Simulation summary

CaAl2Se4 [I-4]
functional: PET-OMAD-S+D3(BJ) (machine-learned potential)
conventional cell volume: 331.1 Å³
number of formula units Z: 2
volume per atom: 23.65 Å³

Zr3C2N [C2/m]
functional: SevenNet-l3i5 (machine-learned potential)
conventional cell volume: 155.1 Å³
number of formula units Z: 2